Calculated properties

Calculations on Cd5ZnS4Te2 [Cm, #8] with DFT (PBEsol) yield a ΔEf of -0.54 eV/atom.
With r²SCAN+SOC, we obtain for K3(B12H12)Cl [R-3m] a spin-orbit-induced spin splitting in the valence band of 0.00 meV, a valence-band spin-splitting coefficient α of 0.00 eV Å, a SOC-induced conduction-band spin splitting of 0.00 meV and a spin-splitting coefficient αCB of 0.00 eV Å.
With r²SCAN+rVV10, we obtain for Ni2RhSe6 [C2/m] a dNN(Ni–Se) of 2.37 Å and a dNN(Rh–Se) of 2.46 Å.
With HSE06 hybrid DFT, we obtain for NaPaPuS4 [Imma, #74] a calculated bandgap energy of 1.63 eV.
With r²SCAN+rVV10, we obtain for C12H19NO4 [P21] an electron DOS effective mass of 4.8 m_0, a Nc at 300 K of 2.7e+20 cm^-3, a gap to the next-higher conduction band of 0.10 eV, a hole effective mass of 30 m_0, a density-of-states mass md* for holes of 14 m_0 and an effective valence band density of states (300 K) of 1.3e+21 cm^-3.
Calculations on C12H26O2 [P21/c, #14] with r²SCAN+rVV10 yield a Vzz at the O nucleus of -16.7 ×10²¹ V/m², an electric field gradient asymmetry η at the oxygen nucleus of 0.84, an unsigned quadrupole coupling constant (QCC) of O of 10.3 MHz and a highest NQR transition frequency for O of 2.81 MHz.
Calculations on Mg5IrAg [P4/mmm, #123] with r2SCAN meta-GGA yield a density of states at the Fermi level with spin-orbit coupling of 0.35 per eV per atom.
With r²SCAN+rVV10 with HSE06 band edges, we obtain for a P42/mnm TiO2(110)/Fm-3m GeTe(110) junction, fit 2 a band offset VBM(TiO2) − VBM(GeTe) of -3.28 eV and a band offset CBM(TiO2) − CBM(GeTe) of -0.191 eV.
With r²SCAN+rVV10, we obtain for non-crystalline Si0.39Te0.61 (remark: a learned potential made the glass; its conductivities tend to be high) a Cahill-Pohl lower limit to the thermal conductivity at 300 K of 0.28 W m⁻¹ K⁻¹, a Cahill-Pohl minimum thermal conductivity at high temperature of 0.28 W m⁻¹ K⁻¹, a compressional wave velocity of 2.51 km/s and a transverse speed of sound of 1.41 km/s.
With r²SCAN+rVV10, we obtain for non-crystalline Hf0.4Si0.37Al0.23O1.885 (remark: a learned potential made the glass) a mass density of 5.452 g/cm^3, a Young's modulus of 120.068 GPa, an average cation coordination number of 4.981, a mean nearest-neighbour bond distance of 1.896 Å and a formation energy per atom (E_form) of -3.296 eV/atom.
With r²SCAN+U, we obtain for FeSbO3 [Cmc21, #36] a ΔEf of -1.52 eV/atom.
Calculations on AgNO3 [R-3c, #167] with DFT (PBEsol) (remark: without LO-TO splitting) yield a highest phonon wavenumber at q = 0 (without LO–TO splitting) of 1308 cm⁻¹.
Calculations on V2WN3 [P3] (-1% biaxial strain in the (0001) plane) with LAK yield an average DOS within approximately ±0.4 eV of the Fermi level of 0.558 states/eV per atom.
Calculations on LiGa2AsSe2 [I-4m2, #119] with r2SCAN meta-GGA yield a net magnetic moment μ of 0.00 Bohr magnetons per atom.
With r2SCAN meta-GGA, we obtain for Ba2CuGa3Sn4 [P-4m2, #115] a width of the hyperbolic region of 0.32 eV and an average imaginary part of the interband relative permittivity (800–2500 nm) of 24.
With r2SCAN meta-GGA, we obtain for Y3PdPt2In3 [P-62m, #189] a plasma energy ħω_p of 4.0 eV, a square root of the mean-square Fermi velocity of 0.40 ×10⁶ m/s, a total DOS at the Fermi level (both spins) of 0.85 per eV per atom, an EPC constant λ of 0.66, a transport EPC parameter of 0.63 and a median phonon energy weighted by α_tr²F(ω)/ω of 13 meV.